Compound, Symmetry, Theory, Remark, Result
KLi2SbSe2S2, Fmm2, mBEEF, -, cell volume 837.8 Å³; number of atoms in the cell 32; volume per atom 26.18 Å³
Mn₂SeTe, P4̄m2, DFT-PBE, not the ground state, cell volume 117.5 Å³; number of formula units Z 1
LuBi2O4Br, P4/mmm, MACE-MPA-0 (machine-learned potential), -, cell volume (8 atoms) 138.7 Å³
SrSn₂Se₅, P2₁/m, DFT-r2SCAN, -, cell volume 2262 Å³; number of atoms in the cell 80
Tl2CuCdBr5, Cmc21, r²SCAN+rVV10, -, cell volume (36 atoms) 1041 Å³
YBC, Cmcm, DFT-r2SCAN, -, cell volume 155.9 Å³; number of atoms in the cell 12
LaScZn4, P6/mmm, DFT-HSE06, -, cell volume (Z = 1) 124.5 Å³
TiTeSe2, Pm, r²SCAN+D3(BJ), -, cell volume (8 atoms) 184.9 Å³